Computed values

When a neutral N-site vacancy in ordered Zr0.25Ti0.75N (space group Cmmm) is calculated with r2SCAN with the RPA's correction, the formation energy of a neutral vacancy of the highest-electronegativity element, including the random phase approximation correction is 2.79 eV.
We ran r2SCAN meta-GGA on Ba2Li2HfS5 (space group C2/m) and found that its density ρ is 4.460 g/cc, its avg. NN distance r_NN is 2.548 Å, its lattice constant a is 13.65 Å, its unit cell dimension b is 4.002 Å, its lattice parameter c is 9.721 Å and its lattice angle β of the conventional cell is 118.4 degrees.
When ordered Sn0.5Ge0.5O (space group P4/nmm) (+2% uniaxial strain along [100]) is calculated with rVV10, the strain-induced change in total energy is 0.130 meV per atom and the uniaxial stress (+ tensile, − compressive) is 0.131 GPa.
We ran r2SCAN+rVV10 on PbCm2Br2 (space group P-3m1) and found that its m_n* parallel to the (001) plane is 0.32 m₀ and its electron effective mass along the c axis is 0.90 m₀.
We ran r2SCAN+U+rVV10 on MnSiF6·6H2O (space group P-3) and found that its electron DOS mass m_de is 0.36 m₀, its effective density of states in the conduction band at room temperature is 5.3e+18 per cm³, its E(next same-spin CB) − E(lowest CB) is 1.48 eV, its absolute energy difference between the majority- and minority-spin conduction band edges is 0.17 eV, its m_dh* is 23 m₀ and its effective DOS N_v (T = 300 K) is 2.8e+21 per cm³.
When Mg2CuGa6 (space group C2/m) is calculated with r2SCAN meta-GGA, the first-neighbor distance r(Cu–Ga) is 2.52 Å and the first-neighbor distance r(Mg–Ga) is 2.98 Å.
We ran HSE06 hybrid DFT on a Sc-for-Zr substitution in 1T-zirconium disulphide and found that its E(0/-) - E_VBM is 0.02 eV and its E_CBM - E(0/-) is 1.69 eV.
We ran r2SCAN meta-GGA on La12Al5Sn (space group Immm) and found that its main component V_zz of the EFG tensor at Sn is -7.28 ×10²¹ V/m² and its η_Q(Sn) is 0.90.
When Pb2Ge(SeO3)4 (space group P21/c) is calculated with r2SCAN meta-GGA, the r2SCAN-calculated gap in the absence of spin-orbit effects is 3.84 eV. When Pb2Ge(SeO3)4 (monoclinic) is measured, the band gap is 4.1 eV.
We ran r2SCAN+U on RaLaV2O6 (space group P4/nmm) and found that its net magnetization is 0.00 μB/atom.
We ran DD-r2SCANH with spin-orbit coupling on MgIn3SnP5 (space group P2_1) and found that its bandgap difference (lowest direct − fundamental, DD-r2SCANH) is 0.00 eV.
When Sc5Ag4Al (space group P4/mmm) is calculated with DFT (PBEsol), the average volume per atom is 19.3 Å³ per atom.
When Mo4WAl (space group C2/m) (+1% biaxial strain in the (001) plane) is calculated with HSEsol+SOC, the calculated energy gap is 0.00 eV.
We ran r2SCAN+rVV10 on InTa3Se6 (space group P6_3/mcm) and found that its ε_2^inter(3 eV) is 9.1 and its ε_2^inter(5 eV) is 11.
When KAsIF3 (space group P-1) is calculated with r2SCAN meta-GGA, the energy above the convex hull is 0.0 meV per atom, the cohesion energy is 3.39 eV/atom, the density ρ is 3.55 g/cc and the ΔH_f (incl. SOC) is -2.113 eV/atom.
We ran r2SCAN+rVV10 on La2EuGe2S8 (space group Cc) and found that its net magnetization is 0.54 μB/atom.
We ran r2SCAN meta-GGA on PtP2O6 (space group Pmna) and found that its hole effective mass along the b axis is 2.2 m₀ and its m_h* along c is 4.4 m₀.
We ran HSE06 hybrid DFT on Na6Li2Co5MnW6O28 (space group Cm) and found that its heat of formation is -1.97 eV/atom.
We ran r2SCAN with HSE06 band edges on Li on Ca's site in NaCa2IO6 (space group P21/c) (in equilibrium with the phases into which the crystal would decompose) (remark: further charges may be stable) and found that its defect formation energy at mid-gap is 1.13 eV.
When rhombohedral calcium monouranate is calculated with r2SCAN meta-GGA, the first-neighbor distance r(U–O) is 1.97 Å and the first-neighbor distance r(Ca–O) is 2.41 Å.
We ran r2SCAN+rVV10 on the palladium diselenide (001)/silver gallium sulfide (101) interface and found that its work of separation per unit area is 0.38 J/m², its minimum distance across the interface d_min is 2.76 Å and its interface dipole potential step ΔV is -0.33 eV.
We ran r2SCAN meta-GGA on Sc2Zn6Sn3 (space group P-62m) and found that its average volume per atom is 19.4 Å³ per atom.
We ran HSE06 with spin–orbit coupling on electrons in Ca4AsPO (space group I4mm) and found that its maximum S²σ/τ at room temperature is 2.8 ×10¹⁰ W/(m K² s), its maximum S²σ/τ at 600 K is 7.3 ×10¹⁰ W/(m K² s) and its maximum S²σ/τ at 900 K is 13 ×10¹⁰ W/(m K² s).
When usovite-type Ba2CaCuV2F14 is calculated with HSE06 hybrid DFT, the calculated minimum direct band gap is 3.30 eV.